Calculated properties

Dy5Tc2O12 [C2/m] by r²SCAN => nearest-neighbour Tc–O distance 1.94 angstrom, nearest-neighbour Dy–O distance 2.21 angstrom